DFT results

r2SCAN+rVV10 predicts that the (11-1) surface of Cd2Zn2Te3Se (C2) (ending in Te over CdZn and, on the other side, ending in CdTe over ZnTe) has a mean surface energy of 0.42 J/m² and a mean tensile surface stress averaged over directions of 0.3 N/m.

BLYP gives Ca2AuPd (P4/mmm) a lowest optical phonon at the zone centre (negative if imaginary) of 44.55 cm⁻¹.

r2SCAN+rVV10 predicts that Ca4YTe5 (I4/mmm) has a plasma frequency of 2.31 eV, a rms Fermi velocity of 5.82 ×10⁵ m/s, a resistivity times mean free path of 56.3 ×10⁻¹⁶ Ω m², a lowest plasma frequency of 0.78 eV, a highest plasma frequency of 2.77 eV and a resistivity times mean free path along best axis of 39.7 ×10⁻¹⁶ Ω m².

r2SCAN predicts that Y3Hf3Rh9Si2 (P-62m) has a field gradient Vzz (Si) of -1.26 ×10²¹ V/m² and a field gradient's asymmetry (Si) of 0.00.

r2SCAN gives Hf3CoAl3Ge2 (P-62m) a mean Bader charge (Hf) of 1.38 e, a mean Bader charge (Co) of -3.55 e, a mean Bader charge (Al) of 1.37 e and a mean Bader charge (Ge) of -2.36 e.

r2SCAN predicts that Ti4ZnC2 (Cmcm) has a formation energy of -0.68 eV/atom.

r2SCAN predicts that Y3Pt4Ge13 (R3c) has a field gradient Vzz (Y) of 5.27 ×10²¹ V/m² and a field gradient's asymmetry (Y) of 0.18.

r2SCAN gives ZnGa6Sn (P4/mmm) a states at Fermi level with spin-orbit coupling of 0.42 per eV per atom.

HSE06 predicts that Cs2KBr3 (P-3m1) has a calculated band gap of 5.52 eV.

r2SCAN+U gives CsCeP4O12 (P21) a magnetisation of 0.040 T.

r2SCAN+rVV10 gives Ba2VSe4 (P21/m) a mean Bader charge (Ba) of 1.47 e, a mean Bader charge (V) of 1.38 e and a mean Bader charge (Se) of -1.08 e.

r2SCAN+SOC predicts that electrons in CoPSe (Pbca) (remark: The undoped crystal's own electrons and holes change the coefficient by 10 μV/K or more up to 10¹⁹ per cm³ at 900 K, and the second set's often at heavier doping and lower temperature too. Those values hang on the gap, and on giving electrons and holes the same relaxation time. r2SCAN usually makes a gap too narrow) has a Seebeck coefficient at 600 K (doping 1e+18 per cm³) of -679 μV/K, a Seebeck coefficient at 600 K (doping 1e+19 per cm³) of -486 μV/K, a Seebeck coefficient at 600 K (doping 1e+20 per cm³) of -296 μV/K and a Seebeck coefficient at 600 K (doping 1e+21 per cm³) of -148 μV/K.

r2SCAN+rVV10 gives Ni3Si(100) on top of TiC(100) a work of separation of 3.65 J/m², a shortest distance across of 1.90 Å and a contact potential of 0.397 eV.

r2SCAN+rVV10 predicts that CuPd(110) on MgO(110) (rock salt structure) (remark: this method failed a lab check: a work of adhesion's change between two substrates) has a work of separation of 2.03 J/m², a work of adhesion (at most twice the metal's surface energy) of 2.03 J/m² and a contact angle of 88 degrees.

optB86b-vdW gives the (11-20) ilmenite-type CaSnO3 surface (11.0 Å film) (remark: doubtful: it includes the strain energy of another functional's geometry) a surface energy of 1.34 J/m2.

r2SCAN+rVV10 shifted to the HSE06 gap predicts that Rb6MnS4 (P63mc) has a refractive index at long wavelengths of 1.88, an electronic permittivity of 3.55, a refractive index at 589 nm of 1.98, a birefringence at long wavelengths of 0.010, a birefringence at 589 nm of 0.026 and an onset of direct absorption at 1 per μm of 2.57 eV.